Computed values

crystal, symmetry, method, result
Ca4MnO5, "P4/nmm, tetragonal", r2SCAN+U, conventional cell volume 264.8 Å³; number of atoms in the cell 20; volume per atom 13.24 Å³
Ca4TeSI2, "P2/m, monoclinic", PET-OMat-S (machine-learned potential), cell volume V 245.6 Å³; number of atoms in the cell 8